{"formula": "CsSb₂F₇", "sg": "C2/c, #15", "xc": "r2SCAN+rVV10", "formation energy from the elements [eV atom⁻¹]": -2.70}
{"formula": "MoTiV₂S₈", "sg": "Pmm2, #25", "case": "Cd-for-vanadium substitution (site 2 of 2), 1/4 substitution", "xc": "r2SCAN+rVV10", "substitution energy [eV]": 5.06}
{"formula": "OsInSr₂O₆", "sg": "P2₁/c, #14", "case": "T = 600 K", "xc": "r²SCAN", "cubic anharmonicity of the forces at classical thermal amplitudes as a percentage of the harmonic term": 22, "percentage of the inverse lifetime of heat-carrying phonons due to four-phonon collisions": 16, "percent of lattice heat conduction due to interband phonon tunneling": 27}
{"formula": "PrLaI₆", "sg": "Amm2, #38", "xc": "r2SCAN+rVV10 shifted to the HSE06 gap", "refractive index extrapolated to infinite wavelength": 2.29, "high-frequency dielectric constant ε_∞": 5.25, "n at 589 nm": 2.42, "static electronic birefringence": 0.111, "Δn at 589 nm": 0.139, "Abbe number": 13}
{"formula": "Al₃IrY₃Si₂", "sg": "P6̄2m, #189", "xc": "r²SCAN", "density of states at the Fermi level with spin-orbit coupling [per eV per atom]": 0.25, "E_coh with spin-orbit coupling [eV atom⁻¹]": 5.23}
{"formula": "Zn4SeS2Te", "sg": "I-4", "case": "-1% biaxial strain in the (100) plane", "xc": "HISS", "theoretical E_gap [eV]": 3.00}
{"formula": "BiTi4S8", "sg": "F-43m", "xc": "HSE06", "magnitude of the largest Ti magnetic moment within atomic spheres [μ_B]": 0.64}
{"formula": "MoCoNi₂O₆", "sg": "Cmmm, #65", "xc": "r2SCAN+U", "theoretical density [g/cm^3]": 5.07, "formation energy with respect to competing phases [meV atom⁻¹]": 301}
{"formula": "Pa₄CrO₁₀", "sg": "P1̄, #2", "xc": "r²SCAN", "occupation n_3d per Cr atom": 4.4, "normalized first moment of the occupied Cr 3d projected density of states about E_F [eV]": -2.28, "occupation n_6d per Pa atom": 1.4, "normalized first moment of the occupied Pa 6d projected density of states about E_F [eV]": -6.84, "occupation n_5f per Pa atom": 1.6, "normalized first moment of the occupied Pa 5f projected density of states about E_F [eV]": -3.94}
{"formula": "ordered Sc₀.₁₂₅Ga₀.₈₇₅N", "sg": "Cm, #8", "xc": "r²SCAN", "formation energy from the elements [eV atom⁻¹]": -0.77}
{"formula": "TlAu₂Li₅", "sg": "I4/mmm, #139", "xc": "r²SCAN", "N(E_F) [per eV per atom]": 0.33}
{"formula": "MnCrTi", "sg": "Imma, #74", "xc": "r2SCAN with spin–orbit coupling", "μ_orb of Ti (spins ∥ a) [μ_B]": -0.003, "μ_orb of Cr (spins ∥ a) [μ_B]": -0.005}